First-principles data

## InB₅P₄As₂ (space group P3m1)
PET-OMat-S (machine-learned potential) results
remark: doubtful: the cell is unstable against strain in DFT
elastic stiffness coefficient c44: 2.82 GPa
Poisson's ratio νH in the Hill approximation: 0.333

## Rh₂CaO₆ (space group P3̄1m)
r2SCAN results
remark: doubtful
elastic stiffness coefficient c44: 38.22 GPa
Poisson's ratio νH in the Hill approximation: 0.376
longitudinal wave velocity of the polycrystalline aggregate: 5.477 km s⁻¹
transverse acoustic velocity vT in polycrystalline form: 2.445 km s⁻¹
Debye characteristic temperature from elastic data: 352.7 K